{"formula": "Y12Fe2In3", "sg": "I4/mmm", "xc": "DFT-r2SCAN", "density of states at the Fermi level [per eV per atom]": 0.50}
{"formula": "tetragonal HfPdIn5", "sg": "P4/mmm", "xc": "DFT-r2SCAN", "density of states at the Fermi level [per eV per atom]": 0.35}
{"formula": "orthorhombic Ag3SiF8", "sg": "C222", "xc": "DFT-r2SCAN", "density of states at the Fermi level [per eV per atom]": 0.40}
{"formula": "monoclinic Pd2Au5In4", "sg": "P2/m", "xc": "DFT-r2SCAN", "density of states at the Fermi level [per eV per atom]": 0.22}
{"formula": "monoclinic LaPdGa11", "sg": "C2/m", "xc": "DFT-r2SCAN", "density of states at the Fermi level [per eV per atom]": 0.35}
{"formula": "trigonal ordered Ta0.5Nb1.5InC", "sg": "P3m1", "xc": "DFT-r2SCAN", "density of states at the Fermi level [per eV per atom]": 0.41}
{"formula": "Chevrel-phase MnMo6Se8", "xc": "DFT-r2SCAN", "density of states at the Fermi level [per eV per atom]": 0.39}
{"formula": "hexagonal Sc4AuC3", "sg": "P6_3/mmc", "xc": "DFT-r2SCAN", "density of states at the Fermi level [per eV per atom]": 0.31}
{"formula": "monoclinic Ca3Mg4Cu2", "sg": "C2/m", "xc": "DFT-r2SCAN", "density of states at the Fermi level [per eV per atom]": 0.61}
{"formula": "tetragonal Ti5TaIr2", "sg": "P-4m2", "xc": "DFT-r2SCAN", "density of states at the Fermi level [per eV per atom]": 0.86}
{"formula": "monoclinic NiV2Te4", "sg": "C2/m", "xc": "DFT-r2SCAN", "density of states at the Fermi level [per eV per atom]": 0.29}
{"formula": "rhombohedral CaAlC", "sg": "R-3m", "xc": "r²SCAN+rVV10", "density of states at the Fermi level [per eV per atom]": 0.25}
{"formula": "orthorhombic Mg7Ga5Sn", "sg": "Imm2", "xc": "DFT-r2SCAN", "density of states at the Fermi level [per eV per atom]": 0.40}
{"formula": "cubic Pd6In2H", "sg": "Fm-3m", "xc": "DFT-r2SCAN", "density of states at the Fermi level [per eV per atom]": 0.41}
{"formula": "tetragonal SmPt2Ge2", "sg": "P4/nmm", "xc": "DFT-r2SCAN", "density of states at the Fermi level [per eV per atom]": 0.49}
{"formula": "orthorhombic Ca2Pt3Sn5", "sg": "Cmc2_1", "xc": "DFT-r2SCAN", "density of states at the Fermi level [per eV per atom]": 0.25}